First-principles data

Compound	Symmetry	Method	Remark	Net magnetic moment [μB/formula unit]
In2PtSe5	P-1, No. 2	r2SCAN+rVV10	-	0.00
LiSrCeS3	Pnma	r2SCAN	-	0.00
AlTiLi4B4	R-3m, No. 166	r2SCAN	-	0.00
Ag7Zr4O12	P31m	r2SCAN	-	0.00
TiAgLaO4	P4/nmm, No. 129	HSE06	-	0.00
lawrencite (FeCl2)	-	PBE+D3	D3 may have made this false; in its own antiferromagnetic order	0.00
Pt5Fe4	I4/mmm, No. 139	r2SCAN	the magnetic order is undecided	14.9
Pt5In	Cmmm	BEEF-vdW	-	0.00